Task: estimate the r²SCAN+rVV10 result for Pbcn W<sub>2</sub>C(101) covered by Pnma Pt<sub>2</sub>Ge<sub>3</sub>(100).
Answer: work of separation 3.98 J/m2, shortest interatomic distance across the interface 2.18 Å and work function difference (Pt<sub>2</sub>Ge<sub>3</sub> minus W<sub>2</sub>C) 0.36 eV

Q: What does r²SCAN+rVV10 give for P6<sub>3</sub>/mmc MoSe<sub>2</sub>(0001) covered by P-3m1 SrMg<sub>2</sub>Bi<sub>2</sub>(0001)?
A: The work of separation is 0.39 J/m2 and the shortest interatomic distance across the interface is 2.90 Å.